First-principles data

crystal & symmetry & system & method & remark & result \\
\hline
cubic CaZrF6 & Fm-3m & (001) surface, 4.3 Å film & N12 & - & calculated band gap 6.2 eV \\
LiGaPo2 & I-42d & - & r2SCAN shifted to the HSE06 gap + SOC & - & calculated onset above band gap 0.15 eV; onset of direct absorption at 10 per μm 1.62 eV; direct absorption at 589 nm 27 per μm; efficiency of an ideal solar cell 0.5 μm thick by direct absorption 18.3 % \\
BiCuSeO & P4/nmm & at 3 GPa & r2SCAN meta-GGA & - & lowest optical phonon at the zone centre (negative if imaginary) 52.25 cm⁻¹ \\
Ca3Ag3AsP2 & P-62m & - & r2SCAN meta-GGA & - & field gradient Vzz (As) 8.83 ×10²¹ V/m²; field gradient's asymmetry (As) 0.00; quadrupole coupling size (As) 66.4 MHz; highest NQR line (As) 33.2 MHz; field gradient Vzz (P) -5.16 ×10²¹ V/m²; field gradient's asymmetry (P) 0.00 \\
Mn(SeO3)2 & P21/c & (001) surface, ending in half a plane of Mn over O, from the bulk band edges & HSE06 hybrid DFT & - & surface ionization energy 8.9 eV \\
YPt2O4 & I41/a & - & r2SCAN meta-GGA & - & field gradient Vzz (Y) 5.16 ×10²¹ V/m²; field gradient's asymmetry (Y) 0.00; field gradient Vzz (O) -10.3 ×10²¹ V/m²; field gradient's asymmetry (O) 0.57; quadrupole coupling size (O) 6.40 MHz; highest NQR line (O) 1.82 MHz \\
SnO(SO4) & C2/c & - & r2SCAN meta-GGA & - & shear modulus 32.3 GPa; Young's modulus 83.4 GPa; Poisson ratio 0.29; density 4.15 g/cm³; hydrostatic bulk modulus 64.5 GPa; universal anisotropy index 2.4 \\
Ga2Al4As5P & P3m1 & - & r2SCAN meta-GGA & - & formation energy -0.6 eV per atom \\
Mg4NiAg3 intermetallic & P4/mmm & - & r2SCAN meta-GGA & - & states at the Fermi level 0.35 per eV per atom \\
CuAu-ordered GaAlN2 & P-4m2 & at 6 GPa & DFT (PBEsol) & - & volume 11 Å³ per atom \\
PtPd4Bi intermetallic & - & (010)-oriented film, about 8 Å thick (on the ordered crystal's own axes), with Au for the outermost Pd & DFT (PBEsol) & - & density of states within about 0.2 eV of the Fermi level 0.592 states/eV per atom \\
C15H8Cl2Fe2O7 & P-1 & - & r2SCAN+rVV10 & - & mean Bader basin volume (Fe) 9.0 Å³; mean Bader basin volume (H) 6.2 Å³; mean Bader basin volume (C) 9.4 Å³; mean Bader basin volume (O) 19.2 Å³; mean Bader basin volume (Cl) 28.3 Å³ \\
Y6InSi2Se3 & C2/m & - & r2SCAN+rVV10 & - & electrons per atom (filled shells, Si 3p) 3.2; band centre from the Fermi level (filled shells, Si 3p) -1.69 eV; electrons per atom (filled shells, Se 4p) 4.6; band centre from the Fermi level (filled shells, Se 4p) -4.38 eV \\
Hf4CoPt intermetallic & I422 & - & r2SCAN meta-GGA & - & density 14.1 g/cm³ \\
Rb3Ag4Br9 (rubidium silver bromide) & R-3m & - & r2SCAN+rVV10 & - & sunlight absorbed by an opaque piece 74 %; daylight through a 10 nm film 94 %; width of hyperbolic range 0.00 eV; mean interband ε2 from 800 to 2500 nm 6.1 \\
Cs4CeAc3S8 (cesium cerium actinium sulfide) & R-3m & - & r2SCAN+rVV10 & - & field gradient Vzz (Ac) 16.9 ×10²¹ V/m²; field gradient's asymmetry (Ac) 0.22 \\
NiCr3O6 (nickel chromium oxide) & R3 & - & r2SCAN+U & - & largest spin moment within a sphere 2.36 μB \\
B2 TiBe & - & (100) surface & r2SCAN meta-GGA & - & adsorption energy of CO by r2SCAN -4.809 eV \\
Rb3YbF6 (rubidium ytterbium fluoride) & P21/c & - & r2SCAN meta-GGA & - & magnetisation 0.057 T \\
amorphous Ta65Zr27Si8 oxide & - & - & r2SCAN meta-GGA & a learned potential made the glass & static dielectric constant 18.022 \\
ZrTiAl6 intermetallic & I4mm & 1 + 1 superlattice & DFT (PBEsol) & - & volume 16 Å³ per atom \\
Ca2Rh3Ir intermetallic & P63/mmc & - & r2SCAN meta-GGA & - & colour CIELAB (L*) 81; colour CIELAB (a*) 1; colour CIELAB (b*) 2; colour CIELAB (C*) 3 \\
cubic CaSiO3 perovskite & - & point defect Y_Ca, 12.5% Y & DD-RSH-CAM & doubtful & net spin moment of the cell 0.250 μB; largest spin moment on one atom 0.019 μB \\
SrCa2(TeO3)3 & P21 & - & r2SCAN meta-GGA & - & elastic constant (C46) -2.2 GPa \\